Formula & Space group & Case & Method & Remark & Result \\
\hline
ordered Hf$_{0.5}$Zr$_{0.5}$O$_{2}$ & Pc, #7 & missing zirconium atom paired with interstitial hydrogen (v$_\text{Zr}$–H$_\text{i}$), atomically ordered alloy & r2SCAN & v_Zr–H_i(-5) may not be converged & metastable trap level E$_{t}$ − E$_{v}$ (-5/-4) 3.48 eV \\
RbNiN$_{2}$ (rubidium nickel nitride) & P4/mmm, #123 & - & r2SCAN & - & magnetization M 0.0 Bohr magnetons per atom \\
HfO2 & Pca21 & Mg on Hf's site next to Ta on Hf's site & PBE0 & some electrons of Mg_Hf–Ta_Hf(-7) may be the host's own; Mg_Hf–Ta_Hf(-7) may not be converged; some electrons of Ta_Hf(-5) may be the host's own; Ta_Hf(-5) may not be converged & association energy (> 0 is attractive) for Mg$_\text{Hf}^{-2}$ + Ta$_\text{Hf}^{-5}$ -> (Mg$_\text{Hf}$-Ta$_\text{Hf}$)$^{-7}$ -1.36 eV \\
CaPt$_{2}$GaGe (calcium platinum gallium germanide) & P4/nmm, #129 & - & r2SCAN & - & width of the hyperbolic region 0.00 eV; average interband contribution to Im(ε) in the 800–2500 nm range 47 \\